Computed values

Crystal	Symmetry	Theory	Result
SrLa2Ag2	P4/mbm	r2SCAN meta-GGA	electrons per atom (filled shells, La 5d) 2.4; band centre from the Fermi level (filled shells, La 5d) -1.28 eV; electrons per atom (filled shells, La 4f) 0.1; band centre from the Fermi level (filled shells, La 4f) -1.39 eV; electrons per atom (filled shells, Ag 4d) 9.7; band centre from the Fermi level (filled shells, Ag 4d) -5.11 eV
Cr₂InAlO₈	P3̄m1	HSE06 hybrid DFT	theoretical band gap 2.2 eV